r2SCAN run on Ca2Ni12P7 (No. 174) finished: bulk resistivity at room temperature = 95.0 μΩ-cm
r2SCAN run on CoNiV6(221) slab (No. 200), no spin finished: surface formation energy = 3.21 J/m²
HSE06 run on Zr2PtS2Se4 (P3m1) (remark: doubtful: it includes the strain energy of another functional's geometry) finished: ΔH_f = -1.19 eV per atom
MS-B86bl run on Al2CuPd6(001) slab (No. 69), 18.2 Å film (remark: doubtful: it includes the strain energy of another functional's geometry) finished: surface formation energy = 1.64 J/m²
r2SCAN+SOC run on AgBaFSe (No. 129), p-type carriers finished: maximum PF/τ at room temperature with a Seebeck coefficient of at least 100 μV/K in magnitude = 5.7 ×10¹⁰ W/(m K² s)
HSE06 run on AgAuPtZn(110) slab (No. 99), 8.1 Å film (remark: doubtful: it includes the strain energy of another functional's geometry) finished: surface formation energy = 1.21 J/m²
r2SCAN run on VW (No. 221) finished: plasma frequency ω_p = 7.79 eV, rms electron group velocity at E_F = 6.07 ×10⁵ m/s, product of electrical resistivity ρ and carrier mean free path λ = 5.76 ×10⁻¹⁶ Ω m²
HSE06 run on barium oxalate (No. 2) finished: calculated electronic band gap = 4.93 eV